Simulation summary

Zn₃Pt₂Rh (P4/mmm, no. 123) by r²SCAN → unit cell volume 82.76 Å³, number of formula units Z 1